Computed values

With r²SCAN, we obtain for CuSnAsSe3 (P21/m) an energy above hull of 125 meV/atom, a cohesive energy of 3.12 eV/atom, a density of 5.72 g/cm³ and a formation energy with spin-orbit coupling of -0.179 eV/atom.